Compound	Space group	System	Theory	Remark	Result
EuSO4	Pnma	-	r²SCAN	has imaginary modes	most imaginary phonon frequency -18 cm-1; highest phonon frequency 1251 cm-1; highest longitudinal phonon frequency at gamma 1251 cm-1
MgMoO4·H2O	P-1	electrons	r²SCAN with spin–orbit coupling	The electrons are so heavy that they may hop rather than move in bands, which the calculation assumes	Seebeck coefficient at 300 K (doping 1e+18 per cm³) -708 μV/K; Seebeck coefficient at 300 K (doping 1e+19 per cm³) -510 μV/K; Seebeck coefficient at 300 K (doping 1e+20 per cm³) -313 μV/K; Seebeck coefficient at 300 K (doping 1e+21 per cm³) -130 μV/K